Computed values

Task: estimate the r2SCAN+rVV10 result for PtO2N2 (space group R-3m, rhombohedral).
Answer: nearest neighbours (N–N) 1.09 Å and nearest neighbours (Pt–O) 2.03 Å

Q: What does r2SCAN+rVV10 give for yttrium bismuth telluride (Y4BiTe3) (space group Cmmm, orthorhombic)?
A: The nearest neighbours (Y–Te) is 3.08 Å and the nearest neighbours (Y–Bi) is 3.09 Å.

Q: What does r2SCAN give for cesium sodium praseodymium fluoride (Cs2NaPrF6) (space group Fm-3m, cubic)?
A: The nearest neighbours (Pr–F) is 2.30 Å, the nearest neighbours (Na–F) is 2.31 Å and the nearest neighbours (Cs–F) is 3.26 Å.

Q: What does r2SCAN give for WRh3Zn2 (space group P4/mmm)?
A: The nearest neighbours (Rh–Zn) is 2.57 Å and the nearest neighbours (W–Rh) is 2.70 Å.

Task: estimate the r2SCAN result for LaPd10Cu2 (space group Fmmm).
Answer: nearest neighbours (Pd–Cu) 2.56 Å, nearest neighbours (Pd–Pd) 2.57 Å and nearest neighbours (La–Pd) 3.14 Å

Task: estimate the r2SCAN+rVV10 result for C13H12ClNO2 (space group P-1, triclinic).
Answer: nearest neighbours (C–H) 1.08 Å, nearest neighbours (C–O) 1.21 Å, nearest neighbours (C–N) 1.29 Å, nearest neighbours (C–C) 1.37 Å and nearest neighbours (C–Cl) 1.75 Å

Q: What does r2SCAN give for Y3Co3In (space group Cmcm)?
A: The nearest neighbours (Co–Co) is 2.23 Å, the nearest neighbours (Co–In) is 2.73 Å and the nearest neighbours (Y–Co) is 2.93 Å.

Q: What does r2SCAN+rVV10 give for C10H13IO5S (space group P-1, triclinic)?
A: The nearest neighbours (C–H) is 1.08 Å, the nearest neighbours (C–O) is 1.22 Å, the nearest neighbours (C–C) is 1.38 Å, the nearest neighbours (O–S) is 1.52 Å and the nearest neighbours (O–I) is 1.80 Å.

Q: What does r2SCAN+rVV10 give for rubidium sodium indium iodide (RbNaInI6) (space group P1, triclinic)?
A: The nearest neighbours (In–I) is 2.72 Å, the nearest neighbours (Na–I) is 3.09 Å and the nearest neighbours (Rb–I) is 3.76 Å.

Q: What does r2SCAN give for neodymium molybdenum rhenium oxide (NdMoReO8) (space group P2_1/c, monoclinic)?
A: The nearest neighbours (Re–O) is 1.72 Å, the nearest neighbours (Mo–O) is 1.76 Å and the nearest neighbours (Nd–O) is 2.35 Å.

Task: estimate the r2SCAN+rVV10 result for Nb3SiTe6 (space group Pnma).
Answer: nearest neighbours (Si–Te) 2.69 Å, nearest neighbours (Nb–Si) 2.72 Å and nearest neighbours (Nb–Te) 2.75 Å

Task: estimate the r2SCAN result for scheelite-type RbReO4.
Answer: nearest neighbours (Re–O) 1.73 Å and nearest neighbours (Rb–O) 2.91 Å

Task: estimate the r2SCAN result for PtAg3 (space group C2/m).
Answer: nearest neighbours (Pt–Ag) 2.84 Å and nearest neighbours (Ag–Ag) 2.85 Å

Task: estimate the r2SCAN+rVV10 result for UHSeBr (space group R3m).
Answer: nearest neighbours (U–H) 2.23 Å, nearest neighbours (U–Se) 2.84 Å and nearest neighbours (H–Br) 2.91 Å

Task: estimate the r2SCAN+U result for NiSb(PO4)2 (space group P2_1/m, monoclinic).
Answer: nearest neighbours (P–O) 1.49 Å, nearest neighbours (Ni–O) 1.96 Å and nearest neighbours (Sb–O) 2.04 Å

Q: What does r2SCAN give for intermetallic ScZr2Rh9 (space group P4/mmm, tetragonal)?
A: The nearest neighbours (Rh–Rh) is 2.76 Å, the nearest neighbours (Sc–Rh) is 2.76 Å and the nearest neighbours (Zr–Rh) is 2.77 Å.

Q: What does r2SCAN+rVV10 give for copper indium selenide (CuIn5Se8) (space group P-42m, tetragonal)?
A: The nearest neighbours (Cu–Se) is 2.43 Å and the nearest neighbours (In–Se) is 2.56 Å.

Q: What does r2SCAN+U give for manganese gallium oxide (MnGa2O4) (space group C2/m, monoclinic)?
A: The nearest neighbours (Ga–O) is 1.90 Å and the nearest neighbours (Mn–O) is 2.16 Å.

Q: What does r2SCAN give for intermetallic MgNiRh2 (space group P4/mmm, tetragonal)?
A: The nearest neighbours (Mg–Rh) is 2.59 Å and the nearest neighbours (Ni–Rh) is 2.59 Å.

Task: estimate the r2SCAN+rVV10 result for calcium magnesium antimonide (CaMg5Sb4) (space group P-3m1, trigonal).
Answer: nearest neighbours (Mg–Sb) 2.82 Å and nearest neighbours (Ca–Sb) 3.24 Å

Q: What does r2SCAN give for Ca4Ga3Al (space group Pmm2)?
A: The nearest neighbours (Ga–Al) is 2.65 Å, the nearest neighbours (Ga–Ga) is 2.68 Å, the nearest neighbours (Ca–Ga) is 3.14 Å and the nearest neighbours (Ca–Al) is 3.18 Å.

Task: estimate the r2SCAN+U result for Cu3B7O13Cl (space group F-43c).
Answer: nearest neighbours (B–O) 1.42 Å, nearest neighbours (Cu–O) 1.99 Å and nearest neighbours (Cu–Cl) 2.98 Å

Task: estimate the r2SCAN result for intermetallic LaPt4Cu (space group P-6m2, hexagonal).
Answer: nearest neighbours (Pt–Cu) 2.64 Å, nearest neighbours (Pt–Pt) 2.66 Å and nearest neighbours (La–Pt) 3.12 Å

Task: estimate the r2SCAN result for jacutingaite (HgPt2Se3).
Answer: nearest neighbours (Pt–Se) 2.47 Å and nearest neighbours (Hg–Pt) 2.85 Å